First-principles data

At the DFT (r2SCAN) level, TaCa2N3 (Cmc2_1, #36) shows a mean Bader charge (Ca) of 1.47 e, a mean Bader charge (Ta) of 2.40 e and a mean Bader charge (N) of -1.78 e.
At the r2SCAN+rVV10 level, C14H16Cl2N2O6 (P-1, #2) shows a mean Bader charge (C) of 0.53 e, a mean Bader charge (H) of 0.18 e, a mean Bader charge (O) of -1.21 e, a mean Bader charge (N) of -1.32 e and a mean Bader charge (Cl) of -0.21 e.
According to DFT (r2SCAN), ZnPdCa3 (P2_1/m, #11) has a mean Bader charge (Ca) of 1.26 e, a mean Bader charge (Pd) of -2.52 e and a mean Bader charge (Zn) of -1.25 e.
According to DFT (r2SCAN), Au5Cu4Pd2 (P-1, #2) has a mean Bader charge (Pd) of -0.09 e, a mean Bader charge (Cu) of 0.36 e and a mean Bader charge (Au) of -0.25 e.
According to r2SCAN+rVV10, TlF (P4/nmm, #129) has a mean Bader charge (Tl) of 0.80 e and a mean Bader charge (F) of -0.80 e.
At the DFT (r2SCAN) level, AlZrAg2 (Fm-3m, #225) shows a mean Bader charge (Ag) of -1.12 e, a mean Bader charge (Zr) of 1.55 e and a mean Bader charge (Al) of 0.69 e.
According to DFT (r2SCAN), InSrSi (C2/m, #12) has a mean Bader charge (Sr) of 1.32 e, a mean Bader charge (In) of -0.45 e and a mean Bader charge (Si) of -0.87 e.
At the DFT (r2SCAN) level, HgIrAc2 (R-3m, #166) shows a mean Bader charge (Ac) of 1.52 e, a mean Bader charge (Ir) of -2.08 e and a mean Bader charge (Hg) of -0.96 e.
At the DFT (r2SCAN) level, Sn2AlTi8 (C2/m, #12) shows a mean Bader charge (Ti) of 0.50 e, a mean Bader charge (Al) of -0.96 e and a mean Bader charge (Sn) of -1.52 e.
According to DFT (r2SCAN), CuPt4Pd (P4/mmm, #123) has a mean Bader charge (Pd) of 0.14 e, a mean Bader charge (Pt) of -0.14 e and a mean Bader charge (Cu) of 0.41 e.
At the r2SCAN+rVV10 level, RbN2H6I (C2/c, #15) shows a mean Bader charge (Rb) of 0.84 e, a mean Bader charge (N) of -1.17 e, a mean Bader charge (H) of 0.38 e and a mean Bader charge (I) of -0.77 e.
According to DFT (r2SCAN), Cs2C3HO3N3·2H2O (Imm2, #44) has a mean Bader charge (Cs) of 0.90 e, a mean Bader charge (C) of 1.89 e, a mean Bader charge (O) of -1.29 e, a mean Bader charge (N) of -1.33 e and a mean Bader charge (H) of 0.60 e.
According to r2SCAN+rVV10, C12H16Br2CuN2O3 (P-1, #2) has a mean Bader charge (N) of -1.33 e, a mean Bader charge (H) of 0.22 e, a mean Bader charge (Cu) of 1.09 e, a mean Bader charge (C) of 0.24 e, a mean Bader charge (O) of -1.20 e and a mean Bader charge (Br) of -0.65 e.
According to DFT (r2SCAN), Zr2Mn5AlB2 (P4/mbm) has a mean Bader charge (Zr) of 1.44 e, a mean Bader charge (Mn) of -0.18 e, a mean Bader charge (Al) of 0.41 e and a mean Bader charge (B) of -1.20 e.
According to r2SCAN+U+rVV10, MnSrCl6 (C2/c, #15) has a mean Bader charge (Sr) of 1.65 e, a mean Bader charge (Mn) of 1.65 e and a mean Bader charge (Cl) of -0.55 e.
At the DFT (r2SCAN) level, Rb5Np2O12 (C2/m, #12) shows a mean Bader charge (Rb) of 0.89 e, a mean Bader charge (Np) of 2.88 e and a mean Bader charge (O) of -0.85 e.
According to r2SCAN+U+rVV10, Fe2SrTlBr8 (P1, #1) has a mean Bader charge (Tl) of 0.73 e, a mean Bader charge (Sr) of 1.60 e, a mean Bader charge (Fe) of 1.31 e and a mean Bader charge (Br) of -0.62 e.
At the r2SCAN+U level, Fe4NiLa5O15 (C2/m, #12) shows a mean Bader charge (La) of 2.15 e, a mean Bader charge (Ni) of 1.36 e, a mean Bader charge (Fe) of 1.90 e and a mean Bader charge (O) of -1.31 e.
At the DFT (r2SCAN) level, Al2ZnBa (R3m, #160) shows a mean Bader charge (Ba) of 1.14 e, a mean Bader charge (Zn) of -1.20 e and a mean Bader charge (Al) of 0.03 e.
At the r2SCAN+rVV10 level, C17H17N3Zn (C2/c) shows a mean Bader charge (N) of -1.31 e, a mean Bader charge (H) of 0.03 e, a mean Bader charge (Zn) of 1.00 e and a mean Bader charge (C) of 0.14 e.
At the DFT (r2SCAN) level, Zn3Ba (Pmmn, #59) shows a mean Bader charge (Ba) of 1.14 e and a mean Bader charge (Zn) of -0.38 e.
According to DFT (r2SCAN), In3Pt2PdY2Gd (Amm2, #38) has a mean Bader charge (Gd) of 1.57 e, a mean Bader charge (Y) of 1.73 e, a mean Bader charge (Pd) of -1.17 e, a mean Bader charge (Pt) of -1.85 e and a mean Bader charge (In) of -0.06 e.
At the DFT (r2SCAN) level, RuSc2Ge (P4/mmm, #123) shows a mean Bader charge (Sc) of 1.49 e, a mean Bader charge (Ru) of -1.60 e and a mean Bader charge (Ge) of -1.38 e.
At the DFT (r2SCAN) level, RuMgSi (Pnma, #62) shows a mean Bader charge (Mg) of 1.61 e, a mean Bader charge (Ru) of -1.61 e and a mean Bader charge (Si) of 0.00 e.
According to DFT (r2SCAN), Mo3W2Si3 (Ibam, #72) has a mean Bader charge (W) of 0.29 e, a mean Bader charge (Mo) of 0.34 e and a mean Bader charge (Si) of -0.53 e.
At the DFT (r2SCAN) level, Zr3InF15 (R-3c, #167) shows a mean Bader charge (In) of 2.26 e, a mean Bader charge (Zr) of 2.95 e and a mean Bader charge (F) of -0.74 e.
At the DFT (r2SCAN) level, Bi2IrMg8 (C2/m, #12) shows a mean Bader charge (Mg) of 1.22 e, a mean Bader charge (Ir) of -5.06 e and a mean Bader charge (Bi) of -2.37 e.
At the DFT (r2SCAN) level, BiPtScO6 (P42nm) shows a mean Bader charge (Bi) of 2.57 e, a mean Bader charge (Pt) of 1.76 e, a mean Bader charge (Sc) of 2.15 e and a mean Bader charge (O) of -1.08 e.
According to r2SCAN+rVV10, ordered W0.5Mo0.5S2 (Amm2, #38) has a mean Bader charge (W) of 1.48 e, a mean Bader charge (Mo) of 1.29 e and a mean Bader charge (S) of -0.69 e.
At the DFT (r2SCAN) level, IrRhLa3 (C2/m, #12) shows a mean Bader charge (La) of 1.21 e, a mean Bader charge (Rh) of -1.70 e and a mean Bader charge (Ir) of -1.93 e.
According to r2SCAN+rVV10, PuNpRb2Se4 (P2/m, #10) has a mean Bader charge (Rb) of 0.79 e, a mean Bader charge (Np) of 1.81 e, a mean Bader charge (Pu) of 1.73 e and a mean Bader charge (Se) of -1.28 e.
According to DFT (r2SCAN), GaCu3Zr2 (Fmmm, #69) has a mean Bader charge (Zr) of 1.41 e, a mean Bader charge (Cu) of -0.71 e and a mean Bader charge (Ga) of -0.68 e.